Calculations on Nb1 Ni6 W1 (space group Pmm2, orthorhombic) (partner: Ru(0001), face: (1 0 0)) with r2SCAN+rVV10 yield an adhesion energy per unit area on Ru(0001) calculated with r2SCAN+rVV10 of 5.28 J/m2.